Simulation summary

Compound; Space group; Case; Theory; Result
C16H16CuN2O5; P-1, triclinic; -; HSE06; calculated band gap 3.80 eV
monoclinic BaBiO3; C2/m; holes; HSE06 + spin-orbit coupling; "highest power factor over relaxation time (300 K) 28 ×10¹⁰ W/(m K² s); highest power factor over relaxation time (600 K) 58 ×10¹⁰ W/(m K² s); highest power factor over relaxation time (900 K) 80 ×10¹⁰ W/(m K² s)"